| compound | symmetry | functional | r2SCAN electronic dielectric constant |
|---|---|---|---|
| Ba3Al2O5Cl2 | I4/mmm, tetragonal | DFT-r2SCAN | 3.58 |